First-principles data

## Ga7InSb8 [No. 216], (110) facet
RPBE results
remark: relaxed again to a volume 9% larger than its try's
adsorption energy of H by RPBE: 0.61 eV

## SnCdAg2Te3S [No. 8], (010) facet
RPBE results
remark: relaxed again to a volume 10% larger than its try's
adsorption energy of H by RPBE: 0.46 eV